First-principles data

PBEsol+DMFT run on CaRuSi2 (P4/mmm) finished: Sommerfeld parameter γ = 8.100 mJ/(mol K²)
r2SCAN run on La4Sc (R-3m) finished: convex hull distance ΔE_hull = 38 meV atom⁻¹, E_coh per atom = 3.91 eV/atom, N(EF) = 1.05 per eV per atom, Sommerfeld constant without mass enhancement = 12.40 mJ/(mol K²), density = 5.65 g cm⁻³
PBEsol+DMFT run on Y2FeAl2Ga4 (I4/mmm) finished: Sommerfeld parameter γ = 34.299 mJ/(mol K²)
PBEsol+DMFT run on Fe3B (I-42m) finished: Sommerfeld parameter γ = 43.08 mJ/(mol K²)
PBEsol+DMFT run on V5RhIn2 (P-4m2), +4.5% shear strain between [100] and [001] finished: Sommerfeld parameter γ = 13.080 mJ/(mol K²)
r2SCAN run on AlB2-type ZrB2 (P6/mmm) finished: isochoric molar heat capacity at 50 K = 2.1 J/(mol K), isochoric molar heat capacity at 100 K = 12.0 J/(mol K), isochoric molar heat capacity at 200 K = 32.7 J/(mol K), isochoric molar heat capacity at 298 K = 48.0 J/(mol K), isochoric molar heat capacity at 600 K = 66.0 J/(mol K), isochoric molar heat capacity at 1000 K = 71.4 J/(mol K) [measured: heat capacity 12 cal/(mol K) (293 K)]
PBEsol+DMFT run on ScFe4P2 (P42/mnm) finished: Sommerfeld parameter γ = 37.373 mJ/(mol K²)
PBEsol+DMFT run on RhCu2Ga (P4/mmm) finished: Sommerfeld parameter γ = 2.068 mJ/(mol K²)